Calculated properties

With DFT (r2SCAN), we obtain for IrRh4V5 [#123] a distance to the convex hull of 51 meV per atom, an E_coh of 5.66 eV per atom, a density of states at the Fermi level of 0.96 per eV per atom, a Sommerfeld parameter γ from the bare DOS at EF of 22.7 mJ/(mol K²), a mass per unit volume of 10.55 g cm⁻³ and a formation energy per atom including spin-orbit coupling of -0.431 eV per atom.

Calculations on PtIn2 with 1/7 substitution of Pt atoms by Au with DFT (r2SCAN) yield a relative volume of formation of -2.72 %, a formation enthalpy ΔHf of -0.569 eV/atom and an energy relative to competing phases of -0.0034 eV/atom.

With r²SCAN, harmonic, we obtain for MgAl2SiN4 [Pmn21] a ratio of the frequencies just above and just below the lowest phonon gap in r2SCAN (1 for a gapless spectrum) of 1, a ZPVE (r²SCAN) of 98.9 meV per atom and a r2SCAN vibrational entropy at 298 K of 82.4 J/(mol K).

Calculations on AlB2-type CrB2 [P6/mmm] (+2% biaxial strain in the (0001) plane) with PBEsol+DMFT yield an electronic specific-heat coefficient γ of 11.277 mJ/(mol K²). In experiments on unstrained CrB2 (P6/mmm), the Sommerfeld coefficient is 13.59 mJ/(mol K²).

Calculations on TiSi3O8 [#10] with DFT-PBEsol yield a lowest zone-centre optic mode frequency (negative when imaginary) of 97.24 cm⁻¹, a directionally averaged linear coefficient of thermal expansion (CTE) at 300 K of 5.376 ppm/K, a Grüneisen constant γ at 300 K of 1.432, an isobaric heat capacity at 300 K of 187.0 J/(mol K) and a S_298.15 of 130.2 J/(mol K).

Calculations on VSiSe [#129] with PBEsol+DMFT yield an electronic specific-heat coefficient γ of 5.154 mJ/(mol K²).

Calculations on B5N3P2 [#44] with PET-OMAD-S (machine-learned potential) yield a lowest zone-centre optic mode frequency (negative when imaginary) of 250.0 cm⁻¹, a directionally averaged linear coefficient of thermal expansion (CTE) at 300 K of 2.621 ppm/K, a Grüneisen constant γ at 300 K of 0.763, an isobaric heat capacity at 300 K of 120.0 J/(mol K) and a S_298.15 of 68.97 J/(mol K).

With DFT (r2SCAN), we obtain for V5Te4 [C2/m] a Cv (T = 50 K) of 63.0 J/(mol K), a Cv (T = 100 K) of 144.0 J/(mol K), a Cv (T = 200 K) of 198.0 J/(mol K), a Cv (T = 298 K) of 211.5 J/(mol K), a Cv (T = 600 K) of 221.4 J/(mol K) and a Cv (T = 1000 K) of 223.2 J/(mol K).

Calculations on Au7Pd5 [#12] with DFT (r2SCAN) yield a distance to the convex hull of 31 meV per atom, an E_coh of 3.78 eV per atom, a density of states at the Fermi level of 0.36 per eV per atom, a Sommerfeld parameter γ from the bare DOS at EF of 10.1 mJ/(mol K²), a mass per unit volume of 16.11 g cm⁻³ and a formation energy per atom including spin-orbit coupling of -0.086 eV per atom.

With PBEsol+DMFT, we obtain for PdAuSb2 [P-3m1] an electronic specific-heat coefficient γ of 3.840 mJ/(mol K²).

Calculations on SnZn2Te4 [#111] with r²SCAN+rVV10 yield a distance to the convex hull of 30 meV per atom, an E_coh of 2.77 eV per atom, a density of states at the Fermi level of 0.005 per eV per atom, a Sommerfeld parameter γ from the bare DOS at EF of 0.077 mJ/(mol K²), a mass per unit volume of 5.73 g cm⁻³ and a formation energy per atom including spin-orbit coupling of -0.353 eV per atom.

With r²SCAN+rVV10, we obtain for K2Te [Fm-3m] a S_vib at 50 K of 27.3 J/(mol K), a S_vib at 100 K of 65.1 J/(mol K), a S_vib at 200 K of 112.8 J/(mol K), a S_vib at 298 K of 141.9 J/(mol K), a S_vib at 600 K of 193.8 J/(mol K) and a S_vib at 1000 K of 231.9 J/(mol K).

Calculations on amorphous Hf67Mg33 oxynitride with 13% N with r²SCAN+rVV10 (remark: a learned potential made the glass) yield a phonon entropy Sph (T = 300 K) of 2.35 k_B per atom and a ZPE of 68.5 meV per atom.

Calculations on AlNiSb [#156] with PET-MAD, harmonic, at constant volume, on a structure that the potential relaxed and DFT didn't yield a harmonic heat capacity at 298 K by a learned potential of 69.0 J/(mol K).

With PBEsol+DMFT, we obtain for MoB2 (molybdenum diboride) [#59] an electronic specific-heat coefficient γ of 1.428 mJ/(mol K²). Experiment gives MoB2 (phase not stated) a Sommerfeld coefficient of 3.39 mJ/(mol K²).

Calculations on In3TeSe3 [#148] with r²SCAN+rVV10 yield a S_vib at 50 K of 57.4 J/(mol K), a S_vib at 100 K of 134.4 J/(mol K), a S_vib at 200 K of 239.4 J/(mol K), a S_vib at 298 K of 305.9 J/(mol K), a S_vib at 600 K of 425.6 J/(mol K) and a S_vib at 1000 K of 514.5 J/(mol K).

Calculations on Ru2Co2GeSi [#99] (in the unit cell of Co2Ni2GeSi) with PBEsol+DMFT yield an electronic specific-heat coefficient γ of 24.300 mJ/(mol K²).

With r²SCAN+rVV10, we obtain for NiCaBa [#12] a distance to the convex hull of 88 meV per atom, an E_coh of 3.09 eV per atom, a density of states at the Fermi level of 0.79 per eV per atom, a Sommerfeld parameter γ from the bare DOS at EF of 5.61 mJ/(mol K²) and a mass per unit volume of 3.77 g cm⁻³.

Calculations on Co2Sc3Si3 [#63] with DFT (r2SCAN) yield a Cv (T = 50 K) of 23.2 J/(mol K), a Cv (T = 100 K) of 85.6 J/(mol K), a Cv (T = 200 K) of 152.8 J/(mol K), a Cv (T = 298 K) of 176.0 J/(mol K), a Cv (T = 600 K) of 192.8 J/(mol K) and a Cv (T = 1000 K) of 197.6 J/(mol K).

With r²SCAN+U+rVV10, we obtain for Ge2WF8 [#2] a S_vib at 50 K of 51 J/(mol K), a S_vib at 100 K of 119 J/(mol K), a S_vib at 200 K of 236 J/(mol K), a S_vib at 298 K of 324 J/(mol K), a S_vib at 600 K of 499 J/(mol K) and a S_vib at 1000 K of 636 J/(mol K).

With PBEsol+DMFT, we obtain for CoNi4Cu3 [P2/m] an electronic specific-heat coefficient γ of 102.72 mJ/(mol K²).

With DFT (r2SCAN), we obtain for Ba2Pd3GaSn4 [P-4m2] a distance to the convex hull of 38 meV per atom, an E_coh of 3.92 eV per atom, a density of states at the Fermi level of 0.43 per eV per atom, a Sommerfeld parameter γ from the bare DOS at EF of 10.1 mJ/(mol K²), a mass per unit volume of 7.62 g cm⁻³ and a formation energy per atom including spin-orbit coupling of -0.689 eV per atom.

With r²SCAN+rVV10, we obtain for amorphous Hf0.76Al0.24O0.752N0.752 (remark: a learned potential made the glass) a phonon entropy Sph (T = 300 K) of 2.29 k_B per atom and a ZPE of 72.7 meV per atom.

Calculations on TlRuOCl4 [C2/m] with r²SCAN+rVV10 yield a distance to the convex hull of 45 meV per atom, an E_coh of 3.43 eV per atom, a density of states at the Fermi level of 0.22 per eV per atom, a Sommerfeld parameter γ from the bare DOS at EF of 3.57 mJ/(mol K²), a mass per unit volume of 5.21 g cm⁻³ and a formation energy per atom including spin-orbit coupling of -0.959 eV per atom.